r2SCAN run on MnCoZn [I4mm, tetragonal] finished: interband ε2 at 3 eV = 18, interband ε2 at 5 eV = 6.8